{"formula": "ferroelectric orthorhombic hafnium dioxide", "case": "Si_Hf-Mg_Hf", "xc": "r2SCAN", "pairing energy ((Mg_Hf–Si_Hf)′′ formed from Mg_Hf′′ + Si_Hf×, isolated defects minus complex) [eV]": 0.35, "pairing energy ((Mg_Hf–Si_Hf)′′′ formed from Mg_Hf′′ + Si_Hf′, isolated defects minus complex) [eV]": 0.17}
{"formula": "beta-gallia", "case": "Zr_Ga-Fe_Ga", "xc": "r2SCAN", "pairing energy ((Fe_Ga–Zr_Ga)• formed from Fe_Ga× + Zr_Ga•, isolated defects minus complex) [eV]": 0.06, "pairing energy ((Fe_Ga–Zr_Ga)× formed from Fe_Ga′ + Zr_Ga•, isolated defects minus complex) [eV]": 0.66}
{"formula": "2H-aluminum nitride", "case": "V_Al-Sc_Al", "xc": "PBE0", "remark": "Sc_Al–v_Al can rearrange into a lower defect; v_Al can rearrange into a lower defect", "pairing energy ((Sc_Al–V_Al)• formed from Sc_Al× + V_Al•, isolated defects minus complex) [eV]": -0.04, "pairing energy ((Sc_Al–V_Al)× formed from Sc_Al× + V_Al×, isolated defects minus complex) [eV]": 0.05, "pairing energy ((Sc_Al–V_Al)′ formed from Sc_Al× + V_Al′, isolated defects minus complex) [eV]": 0.29, "pairing energy ((Sc_Al–V_Al)′′ formed from Sc_Al× + V_Al′′, isolated defects minus complex) [eV]": 0.25, "pairing energy ((Sc_Al–V_Al)′′′ formed from Sc_Al× + V_Al′′′, isolated defects minus complex) [eV]": 0.33}